Computed values

HSE06 + spin-orbit coupling run on MgCdSn2P4 [I-4] finished: undoped Seebeck coefficient α at 900 K (scattering rate ∝ DOS) = -941 uV/K
r2SCAN + spin-orbit coupling run on chalcopyrite LiGaTe2 finished: undoped Seebeck coefficient α at 900 K (scattering rate ∝ DOS) = 786 uV/K
r2SCAN + spin-orbit coupling run on PrRhC2 [Amm2] (remark: The undoped crystal's own electrons and holes change the coefficient by 10 μV/K or more up to 10²¹ per cm³ at 300 K, up to 10²¹ at 600 K and up to 10²¹ at 900 K, and the second set's often at heavier doping and lower temperature too. Those values, of which some even have their sign reversed, hang on the overlap, and on giving electrons and holes the same relaxation time. r2SCAN can close a real gap) finished: undoped Seebeck coefficient α at 300 K (scattering rate ∝ DOS) = 2 uV/K, undoped Seebeck coefficient α at 600 K (scattering rate ∝ DOS) = 0 uV/K, undoped Seebeck coefficient α at 900 K (scattering rate ∝ DOS) = -5 uV/K
r2SCAN + spin-orbit coupling run on Rb2Te5 [C2/m] (remark: The undoped crystal's own electrons and holes change the coefficient by 10 μV/K or more up to 10¹⁸ per cm³ at 600 K and up to 10¹⁹ at 900 K, and the second set's often at heavier doping and lower temperature too. Those values, of which some even have their sign reversed, hang on the gap, and on giving electrons and holes the same relaxation time. r2SCAN usually makes a gap too narrow. HSE06 gives these bands a gap of 0.76 eV) finished: undoped Seebeck coefficient α at 300 K (scattering rate ∝ DOS) = 304 uV/K, undoped Seebeck coefficient α at 600 K (scattering rate ∝ DOS) = 188 uV/K, undoped Seebeck coefficient α at 900 K (scattering rate ∝ DOS) = 75 uV/K
r2SCAN + spin-orbit coupling run on CaZnSbF [P4/nmm] (remark: The undoped crystal's own electrons and holes change the coefficient by 10 μV/K or more up to 10¹⁹ per cm³ at 600 K and up to 10¹⁹ at 900 K, and the second set's often at heavier doping and lower temperature too. Those values, of which some even have their sign reversed, hang on the gap, and on giving electrons and holes the same relaxation time. r2SCAN usually makes a gap too narrow. HSE06 gives these bands a gap of 0.76 eV) finished: undoped Seebeck coefficient α at 300 K (scattering rate ∝ DOS) = -526 uV/K, undoped Seebeck coefficient α at 600 K (scattering rate ∝ DOS) = -326 uV/K, undoped Seebeck coefficient α at 900 K (scattering rate ∝ DOS) = -246 uV/K
r2SCAN + spin-orbit coupling run on Sc3VO7 [C2221] finished: undoped Seebeck coefficient α at 900 K (scattering rate ∝ DOS) = 286 uV/K
HSE06 + spin-orbit coupling run on β-ZrI2 finished: undoped Seebeck coefficient α at 600 K (scattering rate ∝ DOS) = 290 uV/K, undoped Seebeck coefficient α at 900 K (scattering rate ∝ DOS) = 78 uV/K
HSE06 + spin-orbit coupling run on NaAlGe [P4/nmm] finished: undoped Seebeck coefficient α at 300 K (scattering rate ∝ DOS) = -47 uV/K, undoped Seebeck coefficient α at 600 K (scattering rate ∝ DOS) = -60 uV/K, undoped Seebeck coefficient α at 900 K (scattering rate ∝ DOS) = -48 uV/K
r2SCAN + spin-orbit coupling run on TbAgPb [P63mc] (remark: The undoped crystal's own electrons and holes change the coefficient by 10 μV/K or more up to 10²⁰ per cm³ at 300 K, up to 10²⁰ at 600 K and up to 10²¹ at 900 K, and the second set's often at heavier doping and lower temperature too. Those values, of which some even have their sign reversed, hang on the overlap, and on giving electrons and holes the same relaxation time. r2SCAN can close a real gap. In the DFT code and without spin-orbit coupling, HSE06 gives these bands no gap) finished: undoped Seebeck coefficient α at 300 K (scattering rate ∝ DOS) = 6 uV/K, undoped Seebeck coefficient α at 600 K (scattering rate ∝ DOS) = 16 uV/K, undoped Seebeck coefficient α at 900 K (scattering rate ∝ DOS) = 19 uV/K
r2SCAN + spin-orbit coupling run on Cu2GaAlS4 [I-42m] finished: undoped Seebeck coefficient α at 900 K (scattering rate ∝ DOS) = -710 uV/K
r2SCAN + spin-orbit coupling run on CaRhF5 [C2/c] (remark: The undoped crystal's own electrons and holes change the coefficient by 10 μV/K or more up to 10¹⁹ per cm³ at 900 K, and the second set's often at heavier doping and lower temperature too. Those values, of which some even have their sign reversed, hang on the gap, and on giving electrons and holes the same relaxation time. r2SCAN usually makes a gap too narrow. HSE06 gives these bands a gap of 3.11 eV; The holes are so heavy that they may hop rather than move in bands, which the calculation assumes) finished: undoped Seebeck coefficient α at 600 K (scattering rate ∝ DOS) = -1091 uV/K, undoped Seebeck coefficient α at 900 K (scattering rate ∝ DOS) = -810 uV/K
r2SCAN + spin-orbit coupling run on KPt2S3 [R-3m] (remark: The undoped crystal's own electrons and holes change the coefficient by 10 μV/K or more up to 10¹⁸ per cm³ at 900 K, and the second set's often at heavier doping and lower temperature too. Those values hang on the gap, and on giving electrons and holes the same relaxation time. r2SCAN usually makes a gap too narrow. HSE06 gives these bands a gap of 2.03 eV) finished: undoped Seebeck coefficient α at 900 K (scattering rate ∝ DOS) = -737 uV/K
r2SCAN + spin-orbit coupling run on HgCd3Te4 [I-42m] (remark: The undoped crystal's own electrons and holes change the coefficient by 10 μV/K or more up to 10¹⁸ per cm³ at 600 K and up to 10¹⁹ at 900 K, and the second set's often at heavier doping and lower temperature too. Those values hang on the gap, and on giving electrons and holes the same relaxation time. r2SCAN usually makes a gap too narrow. HSE06 gives these bands a gap of 0.87 eV) finished: undoped Seebeck coefficient α at 300 K (scattering rate ∝ DOS) = -847 uV/K, undoped Seebeck coefficient α at 600 K (scattering rate ∝ DOS) = -413 uV/K, undoped Seebeck coefficient α at 900 K (scattering rate ∝ DOS) = -270 uV/K
HSE06 + spin-orbit coupling run on 6R-CaGe2 [R-3m] finished: undoped Seebeck coefficient α at 300 K (scattering rate ∝ DOS) = 38 uV/K, undoped Seebeck coefficient α at 600 K (scattering rate ∝ DOS) = 70 uV/K, undoped Seebeck coefficient α at 900 K (scattering rate ∝ DOS) = 69 uV/K
r2SCAN + spin-orbit coupling run on Rb2TeSe4 [C2/m] (remark: The undoped crystal's own electrons and holes change the coefficient by 10 μV/K or more up to 10¹⁸ per cm³ at 900 K, and the second set's often at heavier doping and lower temperature too. Those values hang on the gap, and on giving electrons and holes the same relaxation time. r2SCAN usually makes a gap too narrow. HSE06 gives these bands a gap of 1.62 eV) finished: undoped Seebeck coefficient α at 600 K (scattering rate ∝ DOS) = -529 uV/K, undoped Seebeck coefficient α at 900 K (scattering rate ∝ DOS) = -465 uV/K
HSE06 + spin-orbit coupling run on TiSnS3 [Pnma] finished: undoped Seebeck coefficient α at 600 K (scattering rate ∝ DOS) = 580 uV/K, undoped Seebeck coefficient α at 900 K (scattering rate ∝ DOS) = 391 uV/K
r2SCAN + spin-orbit coupling run on Bi2Ge2S5 [P-3m1] (remark: The undoped crystal's own electrons and holes change the coefficient by 10 μV/K or more up to 10¹⁹ per cm³ at 600 K and up to 10²⁰ at 900 K, and the second set's often at heavier doping and lower temperature too. Those values hang on the gap, and on giving electrons and holes the same relaxation time. r2SCAN usually makes a gap too narrow. HSE06 gives these bands a gap of 0.62 eV) finished: undoped Seebeck coefficient α at 300 K (scattering rate ∝ DOS) = -486 uV/K, undoped Seebeck coefficient α at 600 K (scattering rate ∝ DOS) = -251 uV/K, undoped Seebeck coefficient α at 900 K (scattering rate ∝ DOS) = -203 uV/K
r2SCAN + spin-orbit coupling run on Bi5CuS8 [C2] (remark: The undoped crystal's own electrons and holes change the coefficient by 10 μV/K or more up to 10²⁰ per cm³ at 300 K, up to 10²⁰ at 600 K and up to 10²¹ at 900 K, and the second set's often at heavier doping and lower temperature too. Those values, of which some even have their sign reversed, hang on the overlap, and on giving electrons and holes the same relaxation time. r2SCAN can close a real gap. HSE06 gives these bands a gap of 0.32 eV) finished: undoped Seebeck coefficient α at 300 K (scattering rate ∝ DOS) = -104 uV/K, undoped Seebeck coefficient α at 600 K (scattering rate ∝ DOS) = -108 uV/K, undoped Seebeck coefficient α at 900 K (scattering rate ∝ DOS) = -98 uV/K
r2SCAN + spin-orbit coupling run on MgGa2SnAs4 [I-42m] (remark: The undoped crystal's own electrons and holes change the coefficient by 10 μV/K or more up to 10¹⁸ per cm³ at 900 K, and the second set's often at heavier doping and lower temperature too. Those values hang on the gap, and on giving electrons and holes the same relaxation time. r2SCAN usually makes a gap too narrow. HSE06 gives these bands a gap of 1.10 eV) finished: undoped Seebeck coefficient α at 600 K (scattering rate ∝ DOS) = -612 uV/K, undoped Seebeck coefficient α at 900 K (scattering rate ∝ DOS) = -397 uV/K
r2SCAN + spin-orbit coupling run on Al2MoO6 [P42/mnm] (remark: The undoped crystal's own electrons and holes change the coefficient by 10 μV/K or more up to 10¹⁸ per cm³ at 900 K, and the second set's often at heavier doping and lower temperature too. Those values hang on the gap, and on giving electrons and holes the same relaxation time. r2SCAN usually makes a gap too narrow. HSE06 gives these bands a gap of 2.21 eV) finished: undoped Seebeck coefficient α at 600 K (scattering rate ∝ DOS) = -366 uV/K, undoped Seebeck coefficient α at 900 K (scattering rate ∝ DOS) = -185 uV/K
HSE06 + spin-orbit coupling run on Cs2PtC2 [P-3m1] finished: undoped Seebeck coefficient α at 900 K (scattering rate ∝ DOS) = -539 uV/K
HSE06 + spin-orbit coupling run on Bi3InSe6 [R3m] finished: undoped Seebeck coefficient α at 300 K (scattering rate ∝ DOS) = -323 uV/K, undoped Seebeck coefficient α at 600 K (scattering rate ∝ DOS) = -223 uV/K, undoped Seebeck coefficient α at 900 K (scattering rate ∝ DOS) = -189 uV/K
r2SCAN + spin-orbit coupling run on Cd4ZnTe5 [R3m] (remark: The undoped crystal's own electrons and holes change the coefficient by 10 μV/K or more up to 10¹⁸ per cm³ at 900 K, and the second set's often at heavier doping and lower temperature too. Those values hang on the gap, and on giving electrons and holes the same relaxation time. r2SCAN usually makes a gap too narrow. HSE06 gives these bands a gap of 1.28 eV) finished: undoped Seebeck coefficient α at 600 K (scattering rate ∝ DOS) = -779 uV/K, undoped Seebeck coefficient α at 900 K (scattering rate ∝ DOS) = -520 uV/K
r2SCAN + spin-orbit coupling run on BaCd2Ge2 [I4/mmm] (remark: The undoped crystal's own electrons and holes change the coefficient by 10 μV/K or more up to 10²¹ per cm³ at 300 K, up to 10²¹ at 600 K and up to 10²¹ at 900 K, and the second set's often at heavier doping and lower temperature too. Those values, of which some even have their sign reversed, hang on the overlap, and on giving electrons and holes the same relaxation time. r2SCAN can close a real gap) finished: undoped Seebeck coefficient α at 300 K (scattering rate ∝ DOS) = 14 uV/K, undoped Seebeck coefficient α at 600 K (scattering rate ∝ DOS) = 24 uV/K, undoped Seebeck coefficient α at 900 K (scattering rate ∝ DOS) = 26 uV/K